Computed values

formula & symmetry & case & theory & remark & electronic heat capacity coefficient γ [mJ/(mol K²)] \\
\hline
tetragonal Ca2RuN2 & I4/mmm, #139 & - & PBEsol+DMFT & - & 12.805 \\
trigonal W2MoO6 & P-31m, #162 & - & PBEsol+DMFT & - & 15.696 \\
tetragonal Pb2HfNbO6 & P4/mmm, #123 & P4/mmm ordered phase, 33% dissimilar pairs & PBEsol+DMFT & - & 15.14 \\
FeZr2 & I4/mcm & - & PBEsol+DMFT & - & 7.512 \\
ZrNbGaC & P-3m1 & P3m1 order with 0% unlike pairs & PBEsol+DMFT & - & 2.608 \\
cubic Zr3TiS & Pm-3m, #221 & - & PBEsol+DMFT & - & 14.125 \\
cubic ZrIrCo4 & F-43m, #216 & - & PBEsol+DMFT & - & 93.42 \\
Ni3Pd & I4/mmm & - & PBEsol+DMFT & - & 104.36 \\
hexagonal TiPtSi & P6_3mc, #186 & - & PBEsol+DMFT & - & 3.072 \\
monoclinic Pd4AuSn & C2/m, #12 & (100) slab, film thickness 12.5 Å & PBEsol+DMFT & - & 4.782 \\
tetragonal CoPt2Sn & P4/mmm, #123 & - & PBEsol+DMFT & not the ground state & 40.84 \\
hexagonal VSn2 & P6_422, #181 & keeping the NbSn2 lattice & PBEsol+DMFT & - & 18.861 \\
orthorhombic LuHfNi2Ga4 & Amm2, #38 & - & PBEsol+DMFT & - & 4.736 \\
orthorhombic PtPdSi & Pnma, #62 & - & PBEsol+DMFT & - & 1.395 \\
cubic Mn3Pt & Pm-3m, #221 & - & PBEsol+DMFT & - & 55.76 \\
Sc3CoIn2 & P4/mmm & - & PBEsol+DMFT & - & 17.388 \\
rhombohedral Ta5Mo2 & R-3m, #166 & - & PBEsol+DMFT & - & 16.541 \\
hexagonal ZrNi2Ge & P6_3/mmc, #194 & - & PBEsol+DMFT & - & 9.568 \\
LaCuCoP2 & I-4m2 & - & PBEsol+DMFT & - & 5.930 \\
orthorhombic Ti3Ga4 & Immm, #71 & - & PBEsol+DMFT & - & 9.114 \\
monoclinic Co2PtNi8 & C2/m, #12 & (001) slab, film thickness 5.4 Å & PBEsol+DMFT & - & 407.7 \\
NbNiSi2 & P4/nmm & - & PBEsol+DMFT & - & 12.552 \\
monoclinic VSn2PtS8 & P2/m, #10 & uniaxial strain ∥ [100]: -1.2% & PBEsol+DMFT & - & 24.98 \\
rhombohedral Nb3Co4Zn & R-3m, #166 & keeping the Cr3Co4Zn lattice & PBEsol+DMFT & - & 24.472 \\